Simulation summary

## tetragonal BaLa2Sc2O7 (P4_2/mnm, tetragonal)
DFT-r2SCAN results
volume of the conventional unit cell (48 atoms): 700.8 Å³

## rhombohedral LaSF (R-3m, rhombohedral)
PET-MAD-S 1.6 (machine-learned potential) results
volume of the conventional unit cell (hexagonal axes): 420.3 Å³
number of formula units Z: 6

## monoclinic Hf2ZrSnS8 (P2/m, monoclinic)
rev-vdW-DF2 results
volume of the conventional unit cell: 270.6 Å³
number of formula units Z: 1
volume per atom: 22.55 Å³

## hexagonal Ta2N (P-31m, trigonal)
vdW-DF3-opt1 results
volume of the conventional unit cell: 119.0 Å³
number of atoms in the cell: 9

## Ni2PtFe (P4/mmm)
EAM (force field) results
volume of the conventional unit cell: 46.36 Å³
number of formula units Z: 1

## hexagonal CsKPdSi2 (P-6m2, hexagonal)
MACE-MPA-0 (machine-learned potential) results
volume of the conventional unit cell (Z = 1): 202.4 Å³

## triclinic Ga5SbP3As (P1, triclinic)
optB88-vdW results
volume of the conventional unit cell: 233.3 Å³
number of formula units Z: 1

## Fe6PtNi2 (P-3m1)
DFT-PBEsol results
volume of the conventional unit cell (Z = 1): 106.0 Å³

## hexagonal PtPb (P6_3/mmc, hexagonal)
DFT-r2SCAN results
volume of the conventional unit cell (Z = 2): 89.28 Å³

## WC-type ZrSe
DFT-PBEsol results
volume of the conventional unit cell: 38.92 Å³
number of formula units Z: 1

## orthorhombic InGaPAs (Pmm2, orthorhombic)
optB88-vdW results
volume of the conventional unit cell: 99.82 Å³
number of formula units Z: 1
volume per atom: 24.96 Å³

## Mg2PbZnTe4 (Pm)
SevenNet-l3i5 (machine-learned potential) results
volume of the conventional unit cell (Z = 1): 287.3 Å³
volume per atom: 35.91 Å³

## monoclinic LaYNi2O5 (Pm, monoclinic)
PET-MAD-S 1.6 (machine-learned potential) results
volume of the conventional unit cell (Z = 2): 221.6 Å³
volume per atom: 12.31 Å³

## triclinic Gd2CuPo2O6(SO4)2 (P-1, triclinic)
r2SCAN+U results
volume of the conventional unit cell (Z = 1): 286.9 Å³

## tetragonal Co3Fe (P4/mmm, tetragonal)
MACE-MPA-0 (machine-learned potential) results
remark: not the ground state
volume of the conventional unit cell: 90.46 Å³
number of formula units Z: 2

## monoclinic RhCu3 (C2/m, monoclinic)
DFT-r2SCAN results
volume of the conventional unit cell (Z = 2): 97.36 Å³
volume per atom: 12.17 Å³